| Formula | Symmetry | Theory | Result |
|---|---|---|---|
| Cu6AuGe2 | P-62m, hexagonal | r2SCAN | unscreened Drude plasma frequency ħω_p 5.86 eV; lowest unscreened intraband plasma energy over electric-field directions 5.66 eV; lowest-energy plasmon 13.82 eV; localised surface plasmon Q factor (−ε_1/ε_2) for 633 nm light 0.89; solar absorptance α_s (opaque) 27 %; visible light transmittance of a 10 nm film 27 % |
| La2O2(CO3) | C2/c, monoclinic | r2SCAN | root-mean-square displacement of La along one axis at 298 K 0.070 Å; root-mean-square displacement of C along one axis at 298 K 0.084 Å; root-mean-square displacement of O along one axis at 298 K 0.104 Å |